DFT results

Measurements on MoSrO4 (I41/a) find a longitudinal speed of sound of 5.079 km/s (Hill average from single-crystal elastic constants, ultrasonic pulse), a transverse speed of sound of 2.83 km/s (298 K, Hill average from single-crystal elastic constants, ultrasonic pulse) and a Debye temperature of 252 K (scheelite, from elastic constants). Within r2SCAN, scheelite-type MoSrO4 (space group I4_1/a, tetragonal) is found to have a compressional wave velocity vp of 5.08 km/s, a transverse speed of sound of 2.76 km/s and a Debye temperature of 373 K.

Within r2SCAN+rVV10 with HSE06 band edges, TaBO4(110) contacted by Cu(111) (remark: this method failed a lab check: a barrier's change between two metals on one substrate) is found to have an n-type SBH of 1.10 eV and a p-type SBH of 4.19 eV.

RbNaPaBr6 (space group P-31c) was studied in r2SCAN+rVV10, where its magnitude of the Pa spin magnetic moment with spin-orbit coupling equals 0.90 μB and its net spin magnetic moment including spin–orbit interaction equals 0.94 μB per formula unit.

Within r2SCAN+rVV10 with HSE06 band edges, GaGeTe(0001) contacted by Zr5Ge3(0001) (remark: this method failed a lab check: a barrier's change between two metals on one substrate) is found to have an n-type SBH of 0.809 eV and a p-type SBH of -0.00528 eV.

Within PBEsol, Ga2ZnZr (space group P4/mmm, tetragonal) is found to have a lowest zone-center optical phonon frequency (negative if imaginary) of 122.8 cm⁻¹.

Experimentally, GaLiSe2 (Pna21) has a band gap of 3.34 eV (single crystal, 298 K). GaLiSe2 (space group Pna2_1, orthorhombic) was studied in DD-RSH-CAM with spin-orbit coupling, where its calculated electronic band gap equals 3.81 eV.

Sn3InPt4Y2 (space group P-4m2, tetragonal) was studied in r2SCAN, where its 4d orbital population per Y atom (occupied states) equals 1.9, its band center ε_4d − EF of occupied Y states equals -2.36 eV, its 5d orbital population per Pt atom (occupied states) equals 9.1, its band center ε_5d − EF of occupied Pt states equals -3.60 eV, its 5s orbital population per In atom (occupied states) equals 1.1 and its band center ε_5s − EF of occupied In states equals -6.32 eV.

Within r2SCAN, SnNiNd (space group Pnma, orthorhombic) is found to have an elastic shear modulus of 36 GPa and an elastic modulus (E) of 94 GPa.

RhCoTiSi (space group Cmme, orthorhombic) (SL with (m, n) = (1, 1)) was studied in PBEsol, where its E_f equals -0.80 eV per atom.

Zr3HfSeTe7 (space group Pm, monoclinic) was studied in rVV10, where its lowest zone-center optical phonon frequency (negative if imaginary) equals 23.47 cm⁻¹.

Within r2SCAN+rVV10, HgAg2GeTe4 (space group I-42m, tetragonal) (temperature: 300) is found to have a four-phonon contribution to the total scattering rate of heat-carrying phonons at 300 K (BTE, r2SCAN) of 33.6 % and a phonon MFP at 50% of cumulative κL at 300 K from the Boltzmann transport equation with r2SCAN of 15.2 nm.

Within r2SCAN, Pt5AuZn2 (space group Pbam) is found to have a ρλ along the worst axis of 12.8 ×10⁻¹⁶ Ω m².